First-principles data

## cuprite cuprous oxide, substitutional F on the O site (F$_\text{O}$)
HSE results
transition level above valence band (+1/0): 0.61 eV
transition level below conduction band (+1/0): 1.42 eV
transition level above valence band (0/-1): 0.76 eV
transition level below conduction band (0/-1): 1.27 eV

## CaCo$_{6}$P$_{4}$ (P$\bar{6}$m2)
r²SCAN results
bulk modulus: 190 GPa

## Ag$_{2}$CuW (P4/mmm)
GGA-PBEsol results
formation energy: 0.40 eV per atom

## K2NaPdF6 (I4/mmm)
r²SCAN results
volume: 14.9 Å³ per atom

## luzonite-type In$_{0.25}$Ga$_{0.75}$N
r²SCAN results
field gradient's asymmetry (N): 0.00
quadrupole coupling size (N): 0.627 MHz
highest NQR line (N): 0.470 MHz

## Co$_{2}$Hf$_{2}$InIr$_{2}$Sn (P$\bar{4}$m2)
PET-OMat-S (machine-learned potential) results
volume: 16.8 Å³ per atom

## Co$_{2}$CuNi (P2$_{1}$/m), uniaxial [100] strain of -3%
PBEsol+DMFT results
largest lasting moment of a d shell in the paramagnet: 0.937 μB
largest instantaneous moment of a d shell: 1.619 μB
mass enhancement of the quasiparticles: 2.346

## Mg3Pd2Sn (Cmmm)
r²SCAN results
field gradient Vzz (Pd): 4.43 ×10²¹ V/m²
field gradient's asymmetry (Pd): 0.42
quadrupole coupling size (Pd): 70.7 MHz
highest NQR line (Pd): 20.5 MHz
field gradient Vzz (Sn): 10.3 ×10²¹ V/m²
field gradient's asymmetry (Sn): 0.60

## RuB (I41md)
r²SCAN results
remark: metallic, and in good metals electrons carry most of the heat
electronic thermal conductivity by Wiedemann Franz at 300 K: 25 W/(m K)
bulk over shear modulus: 2.16
longitudinal sound speed: 7.50 km/s
transverse sound speed: 4.01 km/s
mean sound speed: 4.48 km/s
Debye temperature: 616 K
minimum lattice thermal conductivity: 1.8 W/(m K)

## Nb3FeRu2 (Cmmm)
r²SCAN results
field gradient Vzz (Fe): 1.23 ×10²¹ V/m²
field gradient's asymmetry (Fe): 0.08

## Ba$_{2}$Ge$_{2}$Ir (C2/m)
r²SCAN results
shear modulus: 19.6 GPa
Young's modulus: 50.1 GPa
Poisson ratio: 0.28
density: 7.04 g/cm³
hydrostatic bulk modulus: 35.5 GPa
universal anisotropy index: 1.3

## Al$_{3}$AsInN$_{3}$ (Pm)
rMS-RPBEl results
volume: 14.4 Å³ per atom

## Ca2Zr3O8 (C2/m), at 600 K
r²SCAN results
median free path (heat carriers): 19 nm
median speed (heat carriers): 3.4 km/s
median lifetime (heat carriers): 5.2 ps

## LaCuGa3 (I4mm)
r²SCAN results
shear modulus: 50.0 GPa
Young's modulus: 126 GPa
Poisson ratio: 0.26
density: 7.17 g/cm³
hydrostatic bulk modulus: 86.5 GPa
universal anisotropy index: 0.36

## PtSbSe (P2$_{1}$3)
PBEsol with spin–orbit coupling results
root mean square Fermi speed: 0.44 ×10⁶ m/s
coupling weighted logarithmic mean phonon energy: 12 meV
coupling weighted root mean square phonon energy: 14 meV
lambda times mean square phonon energy: 100 meV²
phonon energy below which half of lambda lies: 11 meV
highest phonon energy: 24 meV

## AlMn$_{2}$Si (Pmmm)
r²SCAN results
plasma frequency: 3.66 eV
rms Fermi velocity: 4.18 ×10⁵ m/s
resistivity times mean free path: 17.4 ×10⁻¹⁶ Ω m²
lowest plasma frequency: 2.43 eV
highest plasma frequency: 4.46 eV
resistivity times mean free path along best axis: 12.2 ×10⁻¹⁶ Ω m²

## copper aluminum disulfide (CuAlS$_{2}$) (P4$_{2}$/m)
GGA-PBEsol results
hole mass (harmonic mean over directions): 0.988 m_e
shear modulus (Hill average): 7.62 GPa
Young's modulus (Hill average): 19.34 GPa
elastic constant C11: 20.38 GPa
elastic constant C12: 6.69 GPa
experimental value: CuAlS2 (I-42d): hole mass 1.1 m_e (single crystal, heavy holes, topmost valence band V1, from exciton translation mass 1.0-1.3, exciton reflectivity analysis)

## F$_{4}$NiPd (P2$_{1}$/c)
r²SCAN results
volume: 12.4 Å³ per atom

## Sr3Mn2FeO9 (P3m1), Sc substituting for Sr (site 2 of 3), 1 in 9
r²SCAN results
density of states within about 0.4 eV of the Fermi level: 0.147 states/eV per atom
net spin moment of the cell: 13 μB
largest spin moment on one atom: 3.410 μB

## SrMg2Ga (P4/nmm)
r²SCAN results
states at the Fermi level per eV per atom of its element (Sr 4d): 0.49
states at the Fermi level per eV per atom of its element (Ga 4s): 0.020
states at the Fermi level per eV per atom of its element (Ga 4p): 0.89

## iron thiogallate (FeGa$_{2}$S$_{4}$) (I$\bar{4}$2m), at a temperature of 300 K
r²SCAN results
frequency below which heat is carried (50%): 52 cm-1
frequency below which heat is carried (90%): 108 cm-1

## Li2HfBr6 (P-31c)
r²SCAN+rVV10 results
quadrupole coupling size (Br): 89.1 MHz
highest NQR line (Br): 44.6 MHz

## CoSi$_{2}$(001)/Si(001) interface containing a half-occupied Co plane, with Mo substituted for Co, 1.69×10¹⁴ cm⁻²
HSE results
remark: another sort of site lies lower; a lone dopant may differ; an idealized interface; the same calculation in r2SCAN failed its lab check
electron barrier: 0.61 eV
hole barrier: 0.55 eV

## Nb6CoRu (Pm-3)
r²SCAN with spin–orbit coupling results
magnetic anisotropy constant: 0.087 MJ/m³
magnetic anisotropy energy: 0.072 meV per magnetic atom

## Hf2SnPtSe8 (P2/m), -1.2% uniaxial strain along [100]
r²SCAN+D3(BJ) results
longest distance from Se to its first shell of neighbours: 2.699 Å
mean transverse strain: 0.463 %

## C$_{4}$TaTi$_{4}$V$_{3}$ (R3m)
HSE results
calculated band gap: 0.00 eV

## Ca$_{3}$Cu$_{3}$Zn (Cmcm)
r²SCAN results
states at the Fermi level: 0.51 per eV per atom

## S$_{4}$Se$_{2}$Ta$_{2}$V (Cm)
r²SCAN+rVV10 shifted to the HSE06 gap results
refractive index at long wavelengths: 3.61
electronic permittivity: 13.0
refractive index at 589 nm: 3.20
birefringence at long wavelengths: 0.794
birefringence at 589 nm: 0.611
onset of direct absorption at 1 per μm: 1.02 eV

## CuHfMoS$_{4}$ (Imma)
HSE results
remark: the magnetic order is undecided
largest atomic moment: 1.89 μB
magnetisation: 0.00 T

## vanadium oxytrifluoride (VOF$_{3}$) (P2$_{1}$/c), neutral O vacancy (Vac$_\text{O}$), O-rich conditions
r²SCAN+rVV10 results
unrelaxed formation energy: 3.51 eV
change of net moment: 2 μB

## amorphous Al59Sr29Hf12 oxide
r²SCAN+rVV10 results
remark: a learned potential made the glass
mean Born charge (Al): 2.62 e
mean Born charge (Hf): 4.32 e
mean Born charge (O): -1.97 e
mean Born charge (Sr): 2.46 e

## La$_{4}$Ni$_{2}$Ru (I$\bar{4}$2d)
r²SCAN results
quadrupole coupling size (Ni): 28.2 MHz
highest NQR line (Ni): 14.2 MHz
field gradient Vzz (Ru): -13.0 ×10²¹ V/m²
field gradient's asymmetry (Ru): 0.00
quadrupole coupling size (Ru): 145 MHz
highest NQR line (Ru): 43.4 MHz